YCuO3 (No. 62)
functional: r2SCAN
unit cell volume: 225.0 Å³
number of formula units Z: 4